compound & symmetry & system & method & remark & result \\
\hline
niobium oxide NbO2 & P21/c & at 300 kelvin & r²SCAN & - & cubic force at classical thermal amplitudes (% of harmonic) 16; Γ_4ph as a percentage of Γ_total for heat-carrying phonons 3; Wigner coherence term as a percentage of total κ_L 5 \\
Rb2CaPbBi2 & Ibam & - & r2SCAN+rVV10 & - & principal EFG component V_zz at the Rb site 1.01 ×10²¹ V/m²; Rb quadrupolar asymmetry parameter η_Q 0.74; Rb NQCC (absolute value) 3.27 MHz; highest pure quadrupole resonance frequency of rubidium 1.78 MHz; principal EFG component V_zz at the Ca site -1.05 ×10²¹ V/m²; Ca quadrupolar asymmetry parameter η_Q 0.36 \\
Er2SbO2 & I4/mmm & on the lattice of La2SbO2 & SevenNet-l3i5 (machine-learned potential) & - & minimum optical phonon frequency ω_min at the Γ point (imaginary modes negative) 23.98 1/cm \\
titanium tantalum chromium carbide Ti4TaCrC4 & P3m1 & - & GAM & - & density of states within about 0.2 eV of the Fermi energy 0.518 states/eV per atom; degree of spin polarisation around E_F -14.82 % \\
strontium gold zinc arsenide Sr3Au2Zn2As4 & P-3m1 & - & PET-MAD-S 1.6 (machine-learned potential) & - & cell volume per atom 24.0 Å³ per atom \\
thallium neptunium oxide Tl2NpO4 & I4/mmm & - & r2SCAN+U & - & Tl 6s orbital occupancy per atom 1.8; normalized first moment of the occupied Tl 6s projected density of states about the VBM -3.54 eV; Tl 6p orbital occupancy per atom 0.5; normalized first moment of the occupied Tl 6p projected density of states about the VBM -3.21 eV; Np 6d orbital occupancy per atom 1.8; normalized first moment of the occupied Np 6d projected density of states about the VBM -4.09 eV \\
BeHg2Zn2Se5 & I-4m2 & - & r²SCAN & - & cell volume per atom 24.0 Å³ per atom \\
silver titanium fluoride Ag3TiF7 & R3m & - & TASK & - & calculated E_g 2.79 eV \\
silver zinc fluoride Ag6Zn3F14 & P3 & - & r²SCAN & - & B_0 64 GPa \\
iron arsenide Fe2As3 & R-3c & - & r²SCAN & - & minimum Fe–As interatomic distance 2.33 Å \\
Ca4As2O (001) covered by CaF2 (111) & - & - & r2SCAN+rVV10 & - & work of separation W_sep 0.549 J/m2; minimum interfacial distance 2.27 Å; interfacial dipole energy -0.427 eV \\
BaCaPd4Sn2 intermetallic & P-6m2 & - & r²SCAN & - & lightness (L*) 73; a* value 4; b* coordinate in CIELAB colour space 12; C* 12 \\
potassium lithium plutonium chloride KLiPuCl6 & P-31c & - & r2SCAN+U & - & average Bader volume per K atom 22.4 Å3; average Bader volume per Li atom 3.8 Å3; average Bader volume per Pu atom 18.0 Å3; average Bader volume per Cl atom 35.3 Å3 \\
FeRuRh6 & P4/mmm & - & r²SCAN & - & minimum Fe–Rh interatomic distance 2.67 Å; d_NN(Rh–Rh) 2.67 Å; minimum Ru–Rh interatomic distance 2.67 Å \\
YScZn2 intermetallic & P4/mmm & - & r²SCAN & - & average Bader volume per Y atom 16.6 Å3; average Bader volume per Sc atom 13.3 Å3; average Bader volume per Zn atom 26.3 Å3 \\
cubic perovskite BaMoO3 & Pm-3m & -3% uniaxial strain along [111], other dimensions held & SG4 & - & calculated E_g 0.00 eV \\
Si17.3Al11.8Y10.2O46.7N14 glass & - & - & a learned potential & - & mass density 3.477 g/cm^3; atomic number density 78.832 atoms/nm³; ⟨CN_cation⟩ 4.736 \\
Zn2InAsO6 & C2/c & electron carriers & HSE06 + SOC & - & S at carrier concentration 1e+18 cm⁻³ and T = 300 K -322 uV/K; S at carrier concentration 1e+19 cm⁻³ and T = 300 K -142 uV/K; S at carrier concentration 1e+20 cm⁻³ and T = 300 K -38 uV/K \\
Ga4AlP2As3 & R3m & +3% (0001) biaxial strain, out-of-plane dimension fixed & GGA-PBEsol & - & minimum optical phonon frequency ω_min at the Γ point (imaginary modes negative) 45.82 1/cm \\
Hf2TiPd4As4 & Pm & - & r²SCAN & metallic, and in good metals electrons carry most of the heat & B/G 2.57; v_l 4.64 km/s; sound velocity v_T (shear mode) 2.35 km/s; average speed of sound 2.63 km/s; characteristic Debye temperature Θ 302 K; amorphous limit of the lattice thermal conductivity 0.77 W/m-K \\
La3Ru4Sn13 & Pm-3n & - & r²SCAN & has imaginary modes; without LO-TO splitting & ω_max(Γ) 219 1/cm \\
potassium indium oxide K6InO4 & P63mc & - & r²SCAN & - & K 3p orbital occupancy per atom 5.9; barycentre of the filled part of the K 3p band referenced to the Fermi energy -16.47 eV; In 5s orbital occupancy per atom 0.7; barycentre of the filled part of the In 5s band referenced to the Fermi energy -6.96 eV; In 5p orbital occupancy per atom 0.8; barycentre of the filled part of the In 5p band referenced to the Fermi energy -4.91 eV \\
Y2MnNi2 intermetallic & Immm & - & r²SCAN & - & maximum spin moment within an atomic sphere 3.76 μB \\
Y4P2Te & R-3m & - & r2SCAN+rVV10 & - & formation energy -1.54 eV/atom \\
CoGaIO6 & P-31c & - & r²SCAN & - & principal EFG component V_zz at the O site 13.6 ×10²¹ V/m²; O quadrupolar asymmetry parameter η_Q 0.80; O NQCC (absolute value) 8.44 MHz; highest pure quadrupole resonance frequency of oxygen 2.31 MHz \\
La2Zr2O5Se2 & I4/mmm & 6 GPa & GGA-PBEsol & - & cell volume per atom 17.5 Å³ per atom \\
TaB (010) covered by ZrTe5 (010) & - & - & r2SCAN+rVV10 & - & work of separation W_sep 0.54 J/m2; minimum interfacial distance 2.20 Å; contact potential difference V_CPD -0.13 eV \\
Y4Ni4In intermetallic & C2/m & - & r²SCAN & - & B_0 84 GPa \\
Te-Ge-P glass (39 at.% Ge and 5 at.% P, balance Te) & - & - & r2SCAN with HSE06's shift & a learned potential made the glass; this method failed a lab check: Tauc gap, between like materials & calculated Tauc gap 0.378 eV \\
wurtz-stannite Ag2CdGeS4 & - & S 2p3/2 core electrons & HSE & - & core-level-to-VBM binding energy difference 160.81 eV \\
CaPd2Al3 intermetallic & P6/mmm & - & r²SCAN & - & interband ε_2 at 3 eV 6.8; interband ε_2 at 5 eV 7.4 \\
silver cadmium gallium selenide AgCd2GaSe4 & Cm & (010) in-plane biaxial strain of +2% & r²SCAN & - & E_strain 4.711 meV/atom; direction-averaged in-plane stress σ_ip (positive for tension) 1.498 GPa \\